Bi₂Mg₂Ca₃Te₂ (R-3m, No. 166), H interstitial | r2SCAN, against HSE06's band edges | donor ionisation energy (E_C − E_D): 1.19 eV | acceptor ionization energy: 0.37 eV | min(E_T − E_V, E_C − E_T) for the deepest defect level: 0.37 eV
CuSe₃I (Pmna, No. 53), H interstitial | r2SCAN+rVV10, against HSE06's band edges | donor ionisation energy (E_C − E_D): 0.81 eV | H_i acceptor level above the VBM: 1.15 eV | min(E_T − E_V, E_C − E_T) for the deepest defect level: 0.81 eV